Calculated properties

1. monoclinic Ti₄₅Se₁₆ (No. 12): r2SCAN titanium 3d density of states at the Fermi energy per eV per titanium atom 0.89, selenium 4p density of states at the Fermi energy per eV per selenium atom 0.035
2. BaLaAl4 (F-43m): r2SCAN reflectance dip wavelength 410 nm, R_min at the reflectivity dip 54 %
3. rhombohedral AlGaIn₅P₇ (No. 160), neutral point defect V_P (site 7 of 7), 42 atoms per supercell: AK13 (remark: doubtful) cell spin magnetic moment 1.002 μ_B
4. monoclinic MgAs₂O₄ (No. 12): r2SCAN density 3.755 g/cm3, mean nearest-neighbor separation 1.836 Å, b lattice parameter 3.019 Å, angle between the a and c axes of the conventional cell 113.8 degrees, average bond length from As to its 3 closest atoms 1.852 Å
5. Zr4CN3 (Pm), on the lattice of Nb4CN3: HSE06 theoretical VBM–CBM gap 0.00 eV
6. tetragonal C₁₂H₁₂Ag₂N₈Zn (No. 114): r2SCAN+rVV10 mn* parallel to the (001) plane 27 m0, electron effective mass along c 1.6 m0
7. monoclinic CdCu₂GeTeSe₃ (No. 8), point defect V_Ge: r2SCAN+rVV10 with HSE06 band edges number of singly occupied orbitals in the -1 charge state 1, number of singly occupied orbitals in the -2 charge state 2
8. Fm-3m Au(111) on Pa-3 MgTe2(100): r2SCAN+rVV10 with HSE06 band edges (remark: this method failed a lab check: a barrier's change between two metals on one substrate) n-SBH 1.02 eV, p-SBH 0.72 eV
9. orthorhombic Sn₃Pd (No. 64), biaxial ε∥ = +1%, (001) plane: PBEsol theoretical VBM–CBM gap 0.00 eV
10. orthorhombic Hf₂N₂S (No. 71), point defect Nᵢ: HSE06 acceptor ionization energy (-1/0) 1.07 eV, (-1/0) acceptor level below the conduction band 2.14 eV, (-3/-1) transition level above the valence band 3.09 eV, (-3/-1) transition level below the conduction band 0.11 eV
11. film of Mg₃Sb₂ (0001) (P-3m1) on FeBO₃ (0001) (R-3c): r2SCAN+rVV10 separation work 1.72 J/m2, shortest distance across the interface 1.94 Å
12. orthorhombic Ru₂Ho₃Ge₃ (No. 63): r2SCAN C11 202 GPa, C12 90.4 GPa, C13 64.8 GPa, C22 170 GPa, C23 63.2 GPa, C33 212 GPa
13. Ca2Zr3O8 (C2/m), Nb on Zr's site, site 4h at 0 0.26 0.5: DD-RSH-CAM (0/+1) donor level above the valence band 4.98 eV, donor ionization energy (0/+1) 2.04 eV, acceptor ionization energy (-1/0) 5.81 eV, (-1/0) acceptor level below the conduction band 1.21 eV, (-2/-1) double acceptor level above the valence band 6.56 eV, (-2/-1) double acceptor level below the conduction band 0.45 eV
14. cubic PuNdRb₂O₆ (No. 225): r2SCAN density-of-states mass of conduction electrons 18 m0, effective density of states in the conduction band at 300 K 1.9e+21 cm^-3, energy offset of the next same-spin conduction band 0.00 eV, effective mass (holes) 4.4 m0, valence-band density-of-states effective mass 26 m0, effective density of states in the valence band at 300 K 3.4e+21 cm^-3
15. Si (elemental silicon), As_Si-V_Si: HSE06 binding energy (positive if bound) for As_Si[+1] + V_Si[0] -> (As_Si–V_Si)[+1] 0.84 eV, binding energy (positive if bound) for As_Si[+1] + V_Si[-1] -> (As_Si–V_Si)[0] 1.37 eV
16. Ga (010) on top of RhSi (110): r2SCAN+rVV10 ideal work of separation (W_sep) 2.08 J/m2, work of adhesion Wad (at most 2γ_metal) 2.08 J/m2, wetting angle θ 55 degrees, interface spacing 1.48 Å
17. tetragonal Pt₃PdSr₂Ge₄ (No. 115): r2SCAN palladium 4d occupation number per atom 9.3, occupied Pd 4d band centre relative to EF -3.46 eV, platinum 5d occupation number per atom 9.0, occupied Pt 5d band centre relative to EF -3.78 eV, germanium 4s occupation number per atom 1.5, occupied Ge 4s band centre relative to EF -8.93 eV
18. Cs3GeTe3 (C2/c): r2SCAN+rVV10 G 8 GPa, Young's modulus of elasticity 21 GPa
19. RhGa12Al6 (P-1): r2SCAN (ρλ)_max (worst transport axis) 21.2 ×10⁻¹⁶ Ω m²
20. orthorhombic Na₅CmO₄ (No. 71): r2SCAN distance between the nearest sodium and oxygen atoms 2.27 Å, Cm–O nearest-neighbor distance 2.38 Å
21. orthorhombic RuZrSc (No. 46): r2SCAN EFG tensor eigenvalue Vzz for Sc 3.61 ×10²¹ V/m², electric field gradient asymmetry η at the scandium nucleus 1, absolute value of the nuclear quadrupole coupling constant of scandium 19.2 MHz, maximum scandium nuclear quadrupole resonance (NQR) frequency 3.67 MHz, EFG tensor eigenvalue Vzz for Zr -8.47 ×10²¹ V/m², electric field gradient asymmetry η at the zirconium nucleus 0.91
22. monoclinic SnSeTe (No. 12), (110) face, 7.6 Å thick layer: TM work function Φ 4.82 eV
23. TiAlMo12 (P2/m), at 12 GPa: r2SCAN longest Mo bond length in the first coordination shell 3.124 Å, (V − V0)/V0 -4.385 %
24. B2 CoHf (No. 221): r2SCAN with spin–orbit coupling local orbital moment on Hf for spin quantisation along the a axis -0.012 μ_B, local orbital moment on Co for spin quantisation along the a axis 0.067 μ_B